DFT results

We ran HSE06 on Pt substituting for Ge in spinel Mg2GeO4 (1 in 8) and found that its calculated gap between filled and empty levels is 1.381 eV, its net spin moment of the cell is 2 μB and its largest spin moment on one atom is 1.105 μB.

When Ga substituting for Zn (site 2 of 3) in CsCdZn3As3 [Pmm2] (1 in 12) is calculated with r²SCAN, the calculated gap between filled and empty levels is 0.000 eV.

When a neutral Si-site vacancy (next to 4 Ge) in Si6CGe5 [C222, orthorhombic] (24-atom cell) is calculated with LDA, the calculated gap between filled and empty levels is 0.000 eV.

When Cl substituting for S (site 4 of 5) in W3MoS5Te3 [Pm] (1 in 10) is calculated with rVV10, the calculated gap between filled and empty levels is 0.000 eV.

We ran SOGGA on Sr substituting for K in KAs2 (potassium arsenide) [C2/m, monoclinic] (1 in 12) and found that its calculated gap between filled and empty levels is 0.000 eV.

When Cl substituting for S in Pb2SSe [P4mm] (1 in 8) is calculated with optB88-vdW, the calculated gap between filled and empty levels is 0.000 eV.

When As substituting for Ge (next to 4 Si) in GeSi3 [Pm] (1 in 8) is calculated with GFN1-xTB (tight binding), the calculated gap between filled and empty levels is 0.000 eV.

When Al substituting for Cd (next to 4 S) in Cd2Zn3S3Se2 [R3m, rhombohedral] (25% Al) is calculated with LDA, the calculated gap between filled and empty levels is 0.000 eV.